DFT results

| crystal | symmetry | case | theory | work function Φ [eV] |
|---|---|---|---|---|
| VMo4Si3 | I4/mcm | (210) surface | r2SCAN | 4.46 |
| YNi$_2$B$_2$C | I4/mmm | (001) face, top layer YC, then B | r2SCAN | 2.86 |
| MnFeGa2 | P4/mmm | (102) surface | r2SCAN | 4.56 |
| Ta$_5$NbRe$_4$ | P4/mmm | (110) face | r2SCAN | 4.69 |